Simulation summary

Compound & Symmetry & System & Theory & Remark & Result \\
\hline
Zn3WN4 & Pmn21 & - & DFT-r2SCAN & - & spontaneous polarization Ps 131 μC/cm2; upper bound on the polarization switching barrier 220 meV per atom; potential-well depth of the polar phase (upper limit) 220 meV per atom; ideal polarisation reversal field (upper limit) 39.6 MV/cm; energy of the nonpolar reference structure relative to the polar phase 220 meV per atom \\
anti-Ruddlesden-Popper Ca4Sb2O & I4/mmm, no. 139 & - & HSE06 + SOC & - & intrinsic Seebeck coefficient at 900 K with DOS scattering -490 μV K⁻¹ \\
rhombohedral CaCr6S8 & R-3, no. 148 & - & DFT-r2SCAN & - & Cr 3d orbital occupancy per atom 4.9; centroid of the occupied Cr 3d PDOS (EF = 0) -2.76 eV; S 3p orbital occupancy per atom 4.8; centroid of the occupied S 3p PDOS (EF = 0) -4.10 eV \\
C5H6N2 & P212121 & - & r2SCAN+rVV10 & - & energy above hull (E_hull) 154 meV per atom; E_coh per atom 4.85 eV/atom; D_calc 1.39 g/cm3 \\
cubic LaY3O6 & Ia-3, no. 206 & T/K = 300 & DFT-r2SCAN & - & ω at 50% κph accumulation 51 1/cm; ω at 90% κph accumulation 133 1/cm \\
triclinic Pd13B2 & P-1, no. 2 & (10-2) slab & DFT-r2SCAN & - & E_vac − EF 4.77 eV \\
monoclinic Co3PtNi2 & P2/m, no. 10 & uniaxial [010] strain of +1.5% & DFT-PBEsol & - & V/N 11.4 A^3/atom \\
Na3SbO3 & I-43m & Sn on Sb's site & r2SCAN with HSE06 band edges & further charges may be stable & number of unpaired electrons (q = 0) 1; number of unpaired electrons (q = -1) 0.00 \\
triclinic Li2CdFeF6 & P1, no. 1 & - & r2SCAN+U & - & electron density-of-states effective mass 0.36 m0; 300 K effective density of conduction-band states NC 5.5e+18 cm⁻³; energy difference from the first conduction band to the next with the same spin 4.48 eV; ΔE from CBM to opposite-spin CBM 0.18 eV; hole density-of-states effective mass 32 m0; 300 K effective density of valence-band states NV 4.5e+21 cm⁻³ \\
trigonal MgSi10C10 & P3m1, no. 156 & (11-21) slab & DFT-r2SCAN & may be polar & surface energy γ 2.88 J/m2 \\
monoclinic Y3FeSn3 & C2/m, no. 12 & - & DFT-r2SCAN & - & Fe-projected spin moment magnitude from a calculation with spin-orbit coupling 2.76 μ_B \\
Zr6Pt16Al7 & Fm-3m & - & DFT-r2SCAN & - & shear modulus G 78.2 GPa; E 207 GPa; negative ratio of transverse to axial strain 0.33; D_calc 13.6 g/cm3; bulk modulus 200 GPa; universal anisotropic index 0.07 \\
monoclinic Co6O7 & C2/m, no. 12 & - & r2SCAN+U+rVV10 & - & shear modulus G 34 GPa; E 93 GPa \\
orthorhombic Rb2S3 & Cmc2_1, no. 36 & n-type conduction & r2SCAN + SOC & - & thermopower at 900 K for a doping level of 1e+18 cm⁻³ -632 μV K⁻¹; thermopower at 900 K for a doping level of 1e+19 cm⁻³ -434 μV K⁻¹; thermopower at 900 K for a doping level of 1e+20 cm⁻³ -242 μV K⁻¹; thermopower at 900 K for a doping level of 1e+21 cm⁻³ -78 μV K⁻¹ \\
tetragonal Tl2ZnSnSe4 & I-42m, no. 121 & - & r2SCAN+rVV10 shifted to the HSE06 gap & - & refractive index at 589 nm (E ⊥ c) 3.60; refractive index along the c axis at 589 nm 3.58 \\
tetragonal Ba5Si2Te & I4/mcm, no. 140 & - & DFT-r2SCAN & - & incompressibility 25 GPa \\
PtS2 on PtSeS & - & - & r2SCAN+rVV10 with HSE06 band edges & - & electron barrier from PtSeS into PtS2 0.325 eV \\
monoclinic Pd2Au3Sn2 & C2/m, no. 12 & (100) slab, 9.2 Å thick film & DFT-PBEsol & - & mean nearest-neighbour (NN) spacing 2.706 Å; slab thickness between the outermost nuclei 7.363 Å; minimum atomic pair distance r_min 2.653 Å \\
orthorhombic Nb2PS10 & P2_12_12, no. 18 & v_Nb center, 4c position, (x, y, z) = (0.21, 0.75, 0.43) & r2SCAN+rVV10 with HSE06 band edges & further charges may be stable & (0/-1) acceptor level above the valence band 0.76 eV; (0/-1) acceptor level below the conduction band 1.60 eV; (-1/-2) double acceptor level above the valence band 1.77 eV; (-1/-2) double acceptor level below the conduction band 0.59 eV \\
film of AlAs (110) [F-43m] on CdP2 (100) [Pna2_1] & - & - & r2SCAN+rVV10 & - & work per unit area to separate the interface into two free surfaces 0.49 J/m2; minimum interfacial distance 2.43 Å; interfacial dipole energy 0.47 eV \\
film of NbAs (001) [I4_1md] on ZnSb2O6 (100) [P4_2/mnm] & - & - & r2SCAN+rVV10 & - & minimum interfacial distance 1.86 Å; interfacial dipole energy -1.64 eV \\
tetragonal PdCu2Ag & P4/mmm, no. 123 & - & DFT-r2SCAN & - & mean Bader atomic volume of palladium 16.3 Å³; mean Bader atomic volume of copper 11.7 Å³; mean Bader atomic volume of silver 15.4 Å³ \\
moganite (SiO2) & - & free holes & r2SCAN + SOC & The holes are so heavy that they may hop rather than move in bands, which the calculation assumes & thermopower at 600 K for a doping level of 1e+18 cm⁻³ 850 μV K⁻¹; thermopower at 600 K for a doping level of 1e+19 cm⁻³ 652 μV K⁻¹; thermopower at 600 K for a doping level of 1e+20 cm⁻³ 454 μV K⁻¹; thermopower at 600 K for a doping level of 1e+21 cm⁻³ 258 μV K⁻¹ \\
rhombohedral YVNi2Sn2 & R3m, no. 160 & - & phonons at Γ and the response to a field (r2SCAN) & - & static dielectric constant εs (AMSET input) 31.8; effective polar phonon energy 27 meV \\
rhombohedral Lu2Co15Ru2 & R-3m, no. 166 & - & DFT-r2SCAN & - & D_calc 9.88 g/cm3; E_hull (compound itself excluded from the hull) 29 meV per atom; E_coh per atom 4.92 eV/atom; N(EF) 0.66 per eV per atom \\
orthorhombic HfSnS3 & Pnma, no. 62 & v_S center, 4c site (0.27, 0.25, 0.22), most favorable growth conditions for this defect & r2SCAN+rVV10 with HSE06 band edges & further charges may be stable & energy of defect formation with the Fermi level at the gap centre 1.67 eV \\
rhombohedral Sc4Cu2AgAl & R-3m, no. 166 & - & DFT-r2SCAN & - & electronic DOS at the Fermi energy 0.68 per eV per atom \\
monoclinic Na4SiGeO6 & Cm, no. 8 & superlattice with a 2 + 2 repeat & DFT-HSE06 & - & conduction-band effective mass 0.47 m0 \\
cubic Ba2BiMnO6 & Fm-3m, no. 225 & - & r2SCAN+U & - & Ba 5d partial density of states at the Fermi level per eV per Ba atom 0.001; Bi 6s partial density of states at the Fermi level per eV per Bi atom 0.14; Bi 6p partial density of states at the Fermi level per eV per Bi atom 0.015; Mn 3d partial density of states at the Fermi level per eV per Mn atom 0.21; O 2p partial density of states at the Fermi level per eV per O atom 0.068 \\
Ni0.492Cu0.508 & Fm-3m, no. 225 & random solid solution & DFT-r2SCAN & - & mixing energy per atom (ΔE_mix) 44.5 meV per atom; mixing enthalpy interaction parameter 0.178 eV per shared site; spin magnetisation per atom 0.22 μB/atom; D_calc 9.30 g/cm3; relative volume of mixing ΔV_mix/V_Vegard -0.5 % \\
tetragonal La5Ir2AuIn2 & P4/mbm, no. 127 & - & DFT-r2SCAN & - & perceptual lightness L* 76; a* (CIELAB colour) 2; CIELAB yellow-blue coordinate b* 3; C* (CIELAB color) 4 \\
beta-FeSi2 & - & Pb_Fe center (site 1 of 2), 1-in-8 replacement & DFT-HSE06 & doubtful: it includes the strain energy of another functional's geometry & energy of substitution 6.93 eV \\